First-principles data

r2SCAN+rVV10 gives monoclinic CrPSeS₃ (C2/m) a layer-to-layer distance in the crystal of 6.18 angstrom and a closest interlayer contact distance of 3.65 angstrom.

r2SCAN+rVV10 predicts that Ge2IrTe2Se2 (C2/m) has a layer-to-layer distance in the crystal of 7.77 angstrom and a closest interlayer contact distance of 3.38 angstrom.